First-principles data

Zr$_{3}$TeSe$_{2}$ (#155)
functional: GGA-PBEsol
conventional cell volume (hexagonal axes): 374.5 Å³
number of formula units Z: 3
volume per atom: 20.81 Å³